DFT results

Y$_2$WMoC$_3$ [Cm, No. 8] by r2SCAN => avg. Im ε$_{inter}$ for λ from 800 to 2500 nm 26